Simulation summary

At the r²SCAN level, Hf2Zr3O10 [I4/mmm] shows a unit-cell volume of 327.0 Å³ and a number of formula units Z of 2.